Simulation summary

DFT-r2SCAN predicts that zircon-type ZrSiO4 (absolute temperature 600 K) has an upper cut-off frequency enclosing 50% of the integrated spectral thermal conductivity κ(ω) of 112 cm⁻¹ and an upper cut-off frequency enclosing 90% of the integrated spectral thermal conductivity κ(ω) of 310 cm⁻¹.